Computed values

At the DFT-r2SCAN level, hexagonal Ce3BeCrS7 (cerium beryllium chromium sulfide) (P6_3) (temperature: 600 K) shows a κ_L along a in a single 100 nm grain of 0.82 W/m·K, a κ_L ∥ b (within one 100 nm grain) of 0.82 W/m·K and a κ_L along c in a single 100 nm grain of 1.5 W/m·K.